Computed values

At the r²SCAN+U+rVV10 level, NiGa2Cl8 [C2/c] shows a constant-volume heat capacity at 50 K of 88 J/(mol K), a constant-volume heat capacity at 100 K of 164 J/(mol K), a constant-volume heat capacity at 200 K of 230 J/(mol K), a constant-volume heat capacity at 298 K of 252 J/(mol K), a constant-volume heat capacity at 600 K of 268 J/(mol K) and a constant-volume heat capacity at 1000 K of 272 J/(mol K).
At the r2SCAN level, monoclinic Lu3GdS6 [P21/m] shows a constant-volume heat capacity at 50 K of 67 J/(mol K), a constant-volume heat capacity at 100 K of 143 J/(mol K), a constant-volume heat capacity at 200 K of 211 J/(mol K), a constant-volume heat capacity at 298 K of 230 J/(mol K), a constant-volume heat capacity at 600 K of 244 J/(mol K) and a constant-volume heat capacity at 1000 K of 248 J/(mol K).
According to r2SCAN, monoclinic RuPS [P21/c] has a constant-volume heat capacity at 50 K of 4.2 J/(mol K), a constant-volume heat capacity at 100 K of 21.6 J/(mol K), a constant-volume heat capacity at 200 K of 50.1 J/(mol K), a constant-volume heat capacity at 298 K of 61.8 J/(mol K), a constant-volume heat capacity at 600 K of 71.1 J/(mol K) and a constant-volume heat capacity at 1000 K of 73.5 J/(mol K).
At the r²SCAN+rVV10 level, monoclinic PdTe2O5 [C2/c] shows a constant-volume heat capacity at 50 K of 35.2 J/(mol K), a constant-volume heat capacity at 100 K of 77.6 J/(mol K), a constant-volume heat capacity at 200 K of 129.6 J/(mol K), a constant-volume heat capacity at 298 K of 156.8 J/(mol K), a constant-volume heat capacity at 600 K of 186.4 J/(mol K) and a constant-volume heat capacity at 1000 K of 194.4 J/(mol K).
According to r2SCAN, triclinic K2Mg(H2P2O7)2·2H2O [P-1] has a constant-volume heat capacity at 50 K of 90 J/(mol K), a constant-volume heat capacity at 100 K of 189 J/(mol K), a constant-volume heat capacity at 200 K of 329 J/(mol K), a constant-volume heat capacity at 298 K of 422 J/(mol K), a constant-volume heat capacity at 600 K of 586 J/(mol K) and a constant-volume heat capacity at 1000 K of 670 J/(mol K).
At the r2SCAN level, kesterite-type ZnCu2GeS4 shows a constant-volume heat capacity at 50 K of 49.6 J/(mol K), a constant-volume heat capacity at 100 K of 104.0 J/(mol K), a constant-volume heat capacity at 200 K of 160.0 J/(mol K), a constant-volume heat capacity at 298 K of 180.0 J/(mol K), a constant-volume heat capacity at 600 K of 194.4 J/(mol K) and a constant-volume heat capacity at 1000 K of 197.6 J/(mol K).
At the r²SCAN+rVV10 level, tetragonal Sn2TlCl5 [I4/mcm] shows a constant-volume heat capacity at 50 K of 103.2 J/(mol K), a constant-volume heat capacity at 100 K of 157.6 J/(mol K), a constant-volume heat capacity at 200 K of 186.4 J/(mol K), a constant-volume heat capacity at 298 K of 193.6 J/(mol K), a constant-volume heat capacity at 600 K of 197.6 J/(mol K) and a constant-volume heat capacity at 1000 K of 199.2 J/(mol K).
At the r²SCAN+U level, monoclinic WAlO4 [C2/m] shows a constant-volume heat capacity at 50 K of 7.8 J/(mol K), a constant-volume heat capacity at 100 K of 28.2 J/(mol K), a constant-volume heat capacity at 200 K of 73.8 J/(mol K), a constant-volume heat capacity at 298 K of 102.0 J/(mol K), a constant-volume heat capacity at 600 K of 134.4 J/(mol K) and a constant-volume heat capacity at 1000 K of 144.0 J/(mol K).
At the r²SCAN+U level, Sr3AcMn2O8 [Amm2] shows a constant-volume heat capacity at 50 K of 49 J/(mol K), a constant-volume heat capacity at 100 K of 134 J/(mol K), a constant-volume heat capacity at 200 K of 245 J/(mol K), a constant-volume heat capacity at 298 K of 293 J/(mol K), a constant-volume heat capacity at 600 K of 333 J/(mol K) and a constant-volume heat capacity at 1000 K of 343 J/(mol K).
According to r²SCAN+rVV10, I-MoCu2S4 [I-42m] has a constant-volume heat capacity at 50 K of 39.9 J/(mol K), a constant-volume heat capacity at 100 K of 86.1 J/(mol K), a constant-volume heat capacity at 200 K of 135.8 J/(mol K), a constant-volume heat capacity at 298 K of 154.0 J/(mol K), a constant-volume heat capacity at 600 K of 168.7 J/(mol K) and a constant-volume heat capacity at 1000 K of 172.2 J/(mol K).
According to r2SCAN, monoclinic Y2BaGe3O10 [P21/m] has a constant-volume heat capacity at 50 K of 59 J/(mol K), a constant-volume heat capacity at 100 K of 141 J/(mol K), a constant-volume heat capacity at 200 K of 245 J/(mol K), a constant-volume heat capacity at 298 K of 301 J/(mol K), a constant-volume heat capacity at 600 K of 366 J/(mol K) and a constant-volume heat capacity at 1000 K of 386 J/(mol K).
At the r2SCAN level, orthorhombic In2PbS4 [Pnma] shows a constant-volume heat capacity at 50 K of 58.8 J/(mol K), a constant-volume heat capacity at 100 K of 110.6 J/(mol K), a constant-volume heat capacity at 200 K of 151.9 J/(mol K), a constant-volume heat capacity at 298 K of 163.8 J/(mol K), a constant-volume heat capacity at 600 K of 171.5 J/(mol K) and a constant-volume heat capacity at 1000 K of 173.6 J/(mol K).
According to r2SCAN, tetragonal MnMg2CaSe4 [I4/mmm] has a constant-volume heat capacity at 50 K of 68.0 J/(mol K), a constant-volume heat capacity at 100 K of 138.4 J/(mol K), a constant-volume heat capacity at 200 K of 180.0 J/(mol K), a constant-volume heat capacity at 298 K of 190.4 J/(mol K), a constant-volume heat capacity at 600 K of 196.8 J/(mol K) and a constant-volume heat capacity at 1000 K of 198.4 J/(mol K).
According to r²SCAN+U, olivine Co2SiO4 has a constant-volume heat capacity at 50 K of 13.3 J/(mol K), a constant-volume heat capacity at 100 K of 47.6 J/(mol K), a constant-volume heat capacity at 200 K of 97.3 J/(mol K), a constant-volume heat capacity at 298 K of 124.6 J/(mol K), a constant-volume heat capacity at 600 K of 156.8 J/(mol K) and a constant-volume heat capacity at 1000 K of 168.0 J/(mol K). Experimentally, it has a heat capacity of 133.9 J/(mol K) (298 K).
At the r²SCAN+U level, cubic CoCs2F6 [Fm-3m] shows a constant-volume heat capacity at 50 K of 71.1 J/(mol K), a constant-volume heat capacity at 100 K of 112.5 J/(mol K), a constant-volume heat capacity at 200 K of 164.7 J/(mol K), a constant-volume heat capacity at 298 K of 189.9 J/(mol K), a constant-volume heat capacity at 600 K of 214.2 J/(mol K) and a constant-volume heat capacity at 1000 K of 220.5 J/(mol K).
At the r2SCAN level, cubic PuSrCs2O6 [Fm-3m] shows a constant-volume heat capacity at 50 K of 69 J/(mol K), a constant-volume heat capacity at 100 K of 131 J/(mol K), a constant-volume heat capacity at 200 K of 190 J/(mol K), a constant-volume heat capacity at 298 K of 215 J/(mol K), a constant-volume heat capacity at 600 K of 239 J/(mol K) and a constant-volume heat capacity at 1000 K of 246 J/(mol K).